{"compound": "chromium manganese iridium silicide CrMnIrSi", "space_group": "F-43m", "method": "vdW-DF-cx", "remark": "doubtful", "net magnetisation per formula unit [μ_B]": 2.00}
{"compound": "CoBe2", "space_group": "Cmmm", "method": "r2SCAN", "net magnetisation per formula unit [μ_B]": 0.00}
{"compound": "intermetallic Th2Co2Al", "space_group": "C2/c", "method": "r2SCAN", "net magnetisation per formula unit [μ_B]": 0.00}
{"compound": "BiSI", "space_group": "Pmmn", "method": "r²SCAN+D4", "net magnetisation per formula unit [μ_B]": 0.00}
{"compound": "LuY7Cr8Te8O48", "space_group": "P-1", "method": "r²SCAN+U", "net magnetisation per formula unit [μ_B]": 0.00}
{"compound": "Mn2STe", "space_group": "P21/m", "method": "PBE", "net magnetisation per formula unit [μ_B]": 0.00}
{"compound": "actinium niobium oxide AcNb4O6", "space_group": "P4/mmm", "method": "r2SCAN", "net magnetisation per formula unit [μ_B]": 0.00}
{"compound": "Ca3C2H2(CN2)", "space_group": "Cm", "method": "r²SCAN+rVV10", "net magnetisation per formula unit [μ_B]": 0.00}
{"compound": "intermetallic RhPt2Zn", "space_group": "R-3m", "method": "PBEsol", "net magnetisation per formula unit [μ_B]": 0.49}
{"compound": "LiCH3", "space_group": "I-43m", "method": "r2SCAN", "net magnetisation per formula unit [μ_B]": 0.00}
{"compound": "titanium selenide TiSe2", "space_group": "P63/mmc", "method": "HSE06+D3", "net magnetisation per formula unit [μ_B]": 0.00}
{"compound": "potassium chromium bromide K2CrBr6", "space_group": "Fm-3m", "method": "r²SCAN+U+rVV10", "net magnetisation per formula unit [μ_B]": 0.00}
{"compound": "ZrNbV2N4", "space_group": "P4/mmm", "method": "PBEsol", "remark": "another spin order may be lower", "net magnetisation per formula unit [μ_B]": 0.93}
{"compound": "intermetallic ScCo4Au", "space_group": "F-43m", "method": "PBEsol", "net magnetisation per formula unit [μ_B]": 5.54}
{"compound": "intermetallic TaCrAl6", "space_group": "P4/mmm", "method": "r2SCAN", "remark": "another spin order may be lower", "net magnetisation per formula unit [μ_B]": 1.85}
{"compound": "K6HCl3", "space_group": "R3m", "method": "r²SCAN+rVV10", "net magnetisation per formula unit [μ_B]": 0.00}
{"compound": "lithium manganese oxide LiMn4O8", "space_group": "P212121", "method": "r²SCAN+U", "net magnetisation per formula unit [μ_B]": 0.00}
{"compound": "potassium osmium beryllium hydride KOsBeH7", "space_group": "P21", "method": "r2SCAN", "net magnetisation per formula unit [μ_B]": 0.00}
{"compound": "TiHI", "space_group": "P63/mmc", "method": "r2SCAN", "remark": "another spin order may be lower", "net magnetisation per formula unit [μ_B]": 2.00}
{"compound": "Cs8Cu16AuV7Se32", "space_group": "P1", "method": "r²SCAN+rVV10", "remark": "the magnetic order is undecided", "net magnetisation per formula unit [μ_B]": 2.00}
{"compound": "rhombohedral NdOF", "space_group": "R-3m", "method": "optB86b-vdW", "remark": "4f moments left out", "net magnetisation per formula unit [μ_B]": 0.00}
{"compound": "lithium copper oxide Li5Cu3O6", "space_group": "P1", "method": "r2SCAN", "net magnetisation per formula unit [μ_B]": 0.00}
{"compound": "sodium zinc tin arsenide Na2Zn7Sn2As8", "space_group": "Pm", "method": "r²SCAN+rVV10", "net magnetisation per formula unit [μ_B]": 0.00}
{"compound": "B3 AlP", "method": "r²SCAN+rVV10", "net magnetisation per formula unit [μ_B]": 0.00}